compound	symmetry	method	depth of the other spin channel's band edge below the valence band maximum [eV]	spin splitting between the conduction band edges [eV]
barium iron tantalum oxide (Ba4FeTa10O30)	Imm2, #44	r2SCAN+U	0.78	0.00
cesium lithium uranium chloride (CsLiUCl5)	C2/c, #15	r2SCAN+U	3.18	0.60
rubidium barium uranium oxide (Rb3Ba2UO6)	C2/m, #12	r2SCAN+U	1.34	0.01
rubidium strontium neptunium oxide (Rb3Sr2NpO6)	C2/m, #12	r2SCAN+U	1.52	0.61
sodium vanadium chloride (Na2VCl6)	P2_1/c, #14	r2SCAN+U	0.38	0.81
zinc nickel iron fluoride (ZnNiFeF6)	P4_2nm, #102	r2SCAN+U	1.80	0.16
lanthanum iron oxide (LaFeO4)	I4_1/amd, #141	r2SCAN+U	1.05	1.01